formula	space group	theory	imaginary refractive index k of the film at 365 nm	real part of the film's complex refractive index at 365 nm
KPt2	Fd-3m	r2SCAN, with independent particles	2.29	1.31